Simulation summary

1. hexagonal C2GaHf4P (space group P-6m2, No. 187): r2SCAN meta-GGA Hf 5d electron count per atom (filled states) 2.9, Ga 4s electron count per atom (filled states) 1.2, barycentre of the filled part of the Ga 4s band referenced to the Fermi energy -5.93 eV, Ga 4p electron count per atom (filled states) 2.2, barycentre of the filled part of the Ga 4p band referenced to the Fermi energy -2.07 eV, C 2p electron count per atom (filled states) 3.4
2. rhombohedral IrV3Zr2 (space group R-3m, No. 166): r2SCAN meta-GGA formation energy from the elements -0.48 eV per atom
3. rhombohedral In6IrMg12 (space group R-3, No. 148): r2SCAN meta-GGA real part of the relative permittivity at 633 nm -23, Im(ε) at 633 nm 22
4. rhombohedral MnNi2O24P6Ti3 (space group R3, No. 146), calculated at 300 K: r2SCAN+U κL 2.2 W/(m·K), lattice thermal conductivity without isotope scattering 2.2 W/(m·K), lattice thermal conductivity of a polycrystal with 100 nm grains 1.8 W/(m·K), phonon thermal diffusivity Dph 0.98 mm²/s, constant-volume volumetric heat capacity ρc_v 2.25 MJ/(m³ K), specific-heat-weighted anharmonic phonon linewidth in percent of frequency 2.8
5. rhombohedral ordered ScTe0.5Se0.5 (space group R3m, No. 160), ordering with R3m symmetry, 40% of pairs unlike: r2SCAN meta-GGA density of states N(E) averaged over approximately EF ± 0.4 eV 0.472 states/eV per atom
6. orthorhombic LiZn(CO3)(OH) (space group Pmn21, No. 31), (100)-oriented surface, outermost layer LiZn(CO3)(OH), subsurface LiZn(CO3)(OH): r2SCAN meta-GGA outward shift δz of outer Li atoms with respect to mid-slab -0.10 Å, outward shift δz of outer Zn atoms with respect to mid-slab -0.24 Å, outward shift δz of outer H atoms with respect to mid-slab 0.21 Å, outward shift δz of outer C atoms with respect to mid-slab 0.16 Å
7. tetragonal BaGe3Mg4 (space group P4/mmm, No. 123), negative charge carriers (e⁻): HSE06 with spin–orbit coupling thermoelectric power at 600 K and a carrier density of 1e+18 cm⁻³ 37 μV K⁻¹, thermoelectric power at 600 K and a carrier density of 1e+19 cm⁻³ 33 μV K⁻¹, thermoelectric power at 600 K and a carrier density of 1e+20 cm⁻³ -11 μV K⁻¹, thermoelectric power at 600 K and a carrier density of 1e+21 cm⁻³ -39 μV K⁻¹
8. triclinic S5Se2Si2Sn4Te (space group P1, No. 1): HSE06, on the structure from r2SCAN+rVV10 electronic contribution to the relative permittivity at the HSE06 level 8.12
9. orthorhombic Au5GeLa6 (space group Immm, No. 71): r2SCAN meta-GGA g(EF) 0.73 per eV per atom
10. orthorhombic CrIr5V2 (space group Pbam, No. 55): r2SCAN meta-GGA V 3d projected DOS at the Fermi level (states/eV per V atom) 0.66, Cr 3d projected DOS at the Fermi level (states/eV per Cr atom) 0.41, Ir 5d projected DOS at the Fermi level (states/eV per Ir atom) 0.30
11. trigonal HfNTi (space group P3m1, No. 156), (01-13)-oriented surface: r2SCAN meta-GGA surface energy 2.21 J/m2
12. beta-BaCu2S2, uniaxial [110] strain of -1.5%: r2SCAN meta-GGA (remark: doubtful: the differences between the cells may be largely numerical noise or rounding) lowest optical-branch frequency at the BZ center (negative for an imaginary mode) 72.60 cm⁻¹
13. La2Au4SnBi (space group P-3m1): r2SCAN meta-GGA La 5d projected DOS at the Fermi level (states/eV per La atom) 0.55, La 4f projected DOS at the Fermi level (states/eV per La atom) 0.072, Au 5d projected DOS at the Fermi level (states/eV per Au atom) 0.079, Sn 5s projected DOS at the Fermi level (states/eV per Sn atom) 0.044, Sn 5p projected DOS at the Fermi level (states/eV per Sn atom) 0.61, Bi 6s projected DOS at the Fermi level (states/eV per Bi atom) 0.024
14. trigonal ordered Cd0.2Zn0.8Te (space group P3m1, No. 156), (0001) in-plane biaxial strain of -2%: GGA-PBEsol (remark: without LO-TO splitting) highest Γ-point phonon frequency 206 cm⁻¹
15. tetragonal As5Co5Ta4 (space group I-4, No. 82), nitrogen on the arsenic site (N_{As}), 8g site at (0.09, 0.21, 0.75): r2SCAN with HSE06 band edges unpaired electron count at charge +3 3, unpaired electron count at charge +2 2, unpaired electron count at charge +1 1, unpaired electron count at charge 0 0.00, unpaired electron count at charge -2 0.00
16. Mg3CdF8 (space group Cmmm): GGA-PBEsol (remark: doubtful) hole effective mass (harmonic mean over directions) 1.565 m0
17. monoclinic HfLa2O5 (space group C2/c, No. 15): r2SCAN meta-GGA lanthanum electric field gradient (Vzz) 20.7 ×10²¹ V/m², La-site field-gradient asymmetry parameter 0.39, magnitude of CQ(La) 103 MHz, max. NQR freq. (La) 21.7 MHz, hafnium electric field gradient (Vzz) 27.5 ×10²¹ V/m², Hf-site field-gradient asymmetry parameter 0.54
18. tetragonal Co8Ga (space group I4/mmm, No. 139): r2SCAN meta-GGA (remark: metallic, and in good metals electrons carry most of the heat) ratio of bulk to shear moduli (K/G) 2.19, vl 5.94 km/s, transverse wave speed cT 3.16 km/s, average sound speed v_avg 3.54 km/s, Debye temperature 472 K, κph,min 1.4 W/(m·K)
19. rhombohedral CaCu2Ni (space group R-3m, No. 166): r2SCAN meta-GGA L* (CIELAB colour) 81, redness (a*) -1, CIELAB b* (+ yellow, − blue) 2, CIE 1976 a,b chroma 2
20. tetragonal Fr2I5Mn (space group I4mm, No. 107): HSE06 hybrid DFT calculated minimum direct energy gap 0.76 eV
21. NbCo2 (space group P4/mmm), double counting: fixed, bands: r2scan, kelvin: 600: r2SCAN+DMFT at 600 K with a fixed double counting, paramagnetic paramagnetic DMFT band gap 0.0 eV, largest long-lived local moment of the paramagnet along a single axis from dynamical mean-field theory 1.08 μB, largest single-axis instantaneous local moment from dynamical mean-field theory 1.73 μB; vs lab value: NbCo2 (MgCu2 type, Fd-3m): band gap = 0 eV (a metal, no gap)
22. monoclinic Cd2S2Se3Zn3 (space group Cm, No. 8): r2SCAN meta-GGA cell volume per atom 23.8 A^3/atom
23. orthorhombic ordered MgSe0.8S0.2 (space group Immm, No. 71), negative charge carriers (e⁻): r2SCAN with spin–orbit coupling thermoelectric power at 900 K and a carrier density of 1e+18 cm⁻³ -584 μV K⁻¹, thermoelectric power at 900 K and a carrier density of 1e+19 cm⁻³ -386 μV K⁻¹, thermoelectric power at 900 K and a carrier density of 1e+20 cm⁻³ -197 μV K⁻¹, thermoelectric power at 900 K and a carrier density of 1e+21 cm⁻³ -68 μV K⁻¹
24. AlVO4 (space group Pnc2): r2SCAN meta-GGA formation energy from the elements -2.80 eV per atom
25. tetragonal ordered FeGa0.2Al0.8 (space group P4/mmm, No. 123): r2SCAN meta-GGA net magnetic moment μ 0.00 μB per atom
26. monoclinic Ge2MgMnO6 (space group P21/c, No. 14): r2SCAN+U electron effective mass along c 0.36 m0, effective mass of electrons normal to the (100) plane 0.40 m0, electron effective mass along b 0.41 m0
27. TaWCr4 (space group F-43m): r2SCAN meta-GGA single-crystal elastic constant C11 344 GPa, single-crystal elastic constant C12 242 GPa, single-crystal elastic constant C44 101 GPa
28. C9H8Cl3NO2 (space group P-1): r2SCAN+rVV10 minimum H–N interatomic distance 1.01 Å, minimum H–O interatomic distance 1.01 Å, minimum C–H interatomic distance 1.08 Å, minimum C–O interatomic distance 1.23 Å, minimum C–N interatomic distance 1.37 Å, shortest C–C distance 1.38 Å
29. rhombohedral AuRh2Sn4 (space group R-3m, No. 166): r2SCAN meta-GGA volume-normalised absorption cross-section of a small spherical particle in water over 400–700 nm 15 μm²/μm³, volume-normalised absorption cross-section of a small spherical particle in water over 700–1350 nm 6.4 μm²/μm³
30. Al (100)/Bi4O7 (100): r2SCAN+rVV10 (remark: this method failed a lab check: work of separation) work of separation 3.88 J/m2
31. rhombohedral B2BiO6Y (space group R-3, No. 148), hole transport: HSE06 with spin–orbit coupling thermoelectric power at 600 K and a carrier density of 1e+18 cm⁻³ 803 μV K⁻¹, thermoelectric power at 600 K and a carrier density of 1e+19 cm⁻³ 605 μV K⁻¹, thermoelectric power at 600 K and a carrier density of 1e+20 cm⁻³ 406 μV K⁻¹, thermoelectric power at 600 K and a carrier density of 1e+21 cm⁻³ 209 μV K⁻¹
32. trigonal Cu3In2Ni (space group P-3m1, No. 164): HSE06 hybrid DFT (remark: without LO-TO splitting) highest Γ-point phonon frequency 188 cm⁻¹